r²SCAN+rVV10 run on cotunnite (PbCl2) (No. 62), (001) slab, top layer Cl, then Pb finished: E_surf = 0.28 J m⁻²
r2SCAN run on HfNb4C3NH (Cm), (10-1) surface finished: E_surf = 2.25 J m⁻²
r2SCAN run on AgCu7Ga8O16 (No. 1), (100) slab finished: E_surf = 0.95 J m⁻²
r2SCAN run on PtGaS (No. 14), (001) slab finished: E_surf = 0.62 J m⁻²